Calculated properties

compound  space group  system  functional  remark  energy relative to the Pa-3 structure [meV/atom]
CO2 (carbon dioxide)  P42/mnm  started as P42/mnm  PBEsol+D3(BJ)  doubtful: it includes the strain energy of another functional's geometry  5.00